Calculated properties

According to PBE, LiB3 [P4/mbm] has a unit cell volume (Z = 4) of 148.6 Å³.
According to PBE, MgS [P3m1] has a unit-cell volume (16 atoms) of 369.9 Å³.